Simulation summary

Fm-3m Ba2MgWO6(110) on Fm-3m HgF2(110) was studied in r²SCAN+rVV10, where its work of separation equals 1.57 J/m² and its shortest distance across equals 1.98 Å. V4GeSiN2 (space group P-6m2) was studied in r2SCAN, where its mean Bader basin volume (V) equals 9.1 Å³, its mean Bader basin volume (Ge) equals 18.6 Å³, its mean Bader basin volume (Si) equals 17.8 Å³ and its mean Bader basin volume (N) equals 9.9 Å³.